Simulation summary

PBEsol run on Ba4Ga4Se12Sn [No. 114] finished: unit cell volume = 1189 Å³, number of atoms in the cell = 42
r2SCAN run on Na4O7P2 [No. 19] finished: unit cell volume (52 atoms) = 671.3 Å³, volume per atom = 12.91 Å³